[DFT (r2SCAN)] TaCrCo [Imma]: Drude plasma frequency = 3.31 eV, vF,rms = 2.47 ×10⁵ m/s, λ × ρ0 = 11.9 ×10⁻¹⁶ Ω m², minimum plasma frequency = 3.19 eV, ωp,max = 3.40 eV, best-axis ρλ = 11.4 ×10⁻¹⁶ Ω m²
[DFT (r2SCAN)] VMo3 [Fm-3m]: Drude plasma frequency = 7.44 eV, vF,rms = 8.11 ×10⁵ m/s, λ × ρ0 = 7.54 ×10⁻¹⁶ Ω m²
[DFT (r2SCAN)] YFe [Pnma]: Drude plasma frequency = 1.68 eV, vF,rms = 1.78 ×10⁵ m/s, λ × ρ0 = 33.9 ×10⁻¹⁶ Ω m², minimum plasma frequency = 1.02 eV, ωp,max = 2.40 eV, best-axis ρλ = 17.6 ×10⁻¹⁶ Ω m²
[DFT (r2SCAN)] La3Mg7In2 [R-3m]: Drude plasma frequency = 2.99 eV, vF,rms = 3.42 ×10⁵ m/s, λ × ρ0 = 20.2 ×10⁻¹⁶ Ω m², minimum plasma frequency = 2.93 eV, ωp,max = 3.12 eV, best-axis ρλ = 18.7 ×10⁻¹⁶ Ω m²
[DFT (r2SCAN)] ZrFeB4 [Pbam]: Drude plasma frequency = 2.00 eV, vF,rms = 2.33 ×10⁵ m/s, λ × ρ0 = 30.7 ×10⁻¹⁶ Ω m², minimum plasma frequency = 1.72 eV, ωp,max = 2.21 eV, best-axis ρλ = 25.3 ×10⁻¹⁶ Ω m²
[DFT (r2SCAN)] Hf2Ru3Ir3 [Pmmm]: Drude plasma frequency = 5.98 eV, vF,rms = 4.51 ×10⁵ m/s, λ × ρ0 = 6.93 ×10⁻¹⁶ Ω m², minimum plasma frequency = 5.48 eV, ωp,max = 6.24 eV, best-axis ρλ = 6.27 ×10⁻¹⁶ Ω m²